DFT results

crystal & space group & case & functional & result \\
\hline
Tl2NiCrF6 & I4/mmm, no. 139 & - & r²SCAN+U shifted to the HSE06 gap & refractive index at 589 nm (across c) 1.98; refractive index at 589 nm (along c) 1.84 \\
orthorhombic cesium orthomolybdate & - & - & DFT (r2SCAN) & bulk over shear modulus 2.76; longitudinal sound speed 2.73 km/s; transverse sound speed 1.35 km/s; mean sound speed 1.51 km/s; Debye temperature 158 K; minimum lattice thermal conductivity 0.37 W/(m K) \\
Sc2HfRh5B2 & P4/mbm & - & DFT (r2SCAN) & field gradient Vzz (Sc) 1.07 ×10²¹ V/m²; field gradient's asymmetry (Sc) 0.51; quadrupole coupling size (Sc) 5.68 MHz; highest NQR line (Sc) 1.18 MHz; field gradient Vzz (Hf) 1.08 ×10²¹ V/m²; field gradient's asymmetry (Hf) 0.00 \\
NbW2Mo5 & I4/mmm, no. 139 & neutral molybdenum vacancy defect (next to 8 Mo), 32-atom cell, μ_i = μ_i(pure element) & DFT (r2SCAN) & formation energy 3.93 eV \\